{"compound": "Sn3Zr5Ge", "space_group": "No. 193", "method": "r2SCAN meta-GGA", "DOS(EF) [per eV per atom]": 0.50}
{"compound": "CuPt-ordered InGaSb2", "space_group": "R3m", "method": "r2SCAN+rVV10", "CIELAB lightness L*": 70, "CIE a*": 3, "colour coordinate b*": 0.00, "C* (CIELAB color)": 3}
{"compound": "melilite-type V2CoK2O7", "system": "at 300 K", "method": "r2SCAN+U", "median speed of the phonons responsible for heat conduction along the easiest heat-flow direction [km s⁻¹]": 1.7}
{"compound": "RuNiAgF6", "space_group": "No. 163", "method": "HSE06 hybrid DFT", "size of the largest magnetic moment inside any nickel atomic sphere [μ_B]": 1.76, "size of the largest magnetic moment inside any ruthenium atomic sphere [μ_B]": 0.67}
{"compound": "RuCoBaO6", "space_group": "No. 149", "method": "r2SCAN+U", "me* in the ab plane [m₀]": 1.4, "electron effective mass along the c axis [m₀]": 14}
{"compound": "Ga2RuHf2", "space_group": "No. 127", "method": "r2SCAN meta-GGA", "Ru quadrupolar coupling magnitude [MHz]": 124, "highest Ru NQR frequency [MHz]": 37.3, "electric field gradient Vzz at Ga [×10²¹ V/m²]": 1.77, "(Vxx − Vyy)/Vzz at the Ga site": 0.70, "Ga quadrupolar coupling magnitude [MHz]": 7.31, "highest Ga NQR frequency [MHz]": 3.94}
{"compound": "Ba2ZnB2O6", "space_group": "No. 12", "method": "r2SCAN meta-GGA", "ε(0)": 14}
{"compound": "HfGeTe4", "space_group": "Cmc21", "system": "temperature: 300", "method": "HSE06+D3", "κL along the highest-κL direction (BTE, HSE06, 300 K) [W/mK]": 6.57, "Tr(κL)/3 of the isotope-pure crystal at 300 K from the phonon Boltzmann equation with HSE06 [W/mK]": 3.85, "relative contribution of four-phonon processes to the scattering of heat-carrying modes at 300 K, from the Boltzmann transport equation with HSE06 [%]": 4.0, "cutoff MFP giving half of the total lattice thermal conductivity at 300 K by the BTE with the HSE06 hybrid functional [nm]": 47.8, "aa component of the lattice thermal conductivity tensor at 300 K (phonon Boltzmann equation, DFT-HSE06) [W/mK]": 6.57, "lattice thermal conductivity along the b axis at 300 K from the Boltzmann transport equation with HSE06 [W/mK]": 1.69}